Calculated properties

compound  space group  theory  g(EF) [per eV per atom]
Sc4AgZn3  R-3m  r2SCAN  0.71